First-principles data

Formula & Space group & Functional & Cell volume [Å³] & Number of formula units Z \\
\hline
SrCaHf2O6 & Pmn21, orthorhombic & SevenNet-0 (machine-learned potential) & 268.4 & 2 \\